Computed values

r2SCAN run on Zr₈Si(001) slab [I4/mmm], 4.2 Å thick film finished: computed band gap = 0.00 eV
HSE06 with spin–orbit coupling run on AlAs/GaAs₁₋ₓPₓ (x = 0.3125), pseudomorphic on GaAs(001) finished: electron barrier from the first layer into the second = 0.081 eV, hole barrier from the first layer into the second = -0.503 eV, computed first layer's gap = 1.971 eV, computed second layer's gap = 1.550 eV